Calculated properties

* SnCdK2S4 (space group C2, #5), uniaxially strained by +0.8% along [010]: DFT (PBEsol) (remark: without LO-TO splitting) top zone-centre optical mode 345 cm-1
* Hg2SSe (space group I-42d): HSEsol calculated bandgap 0.00 eV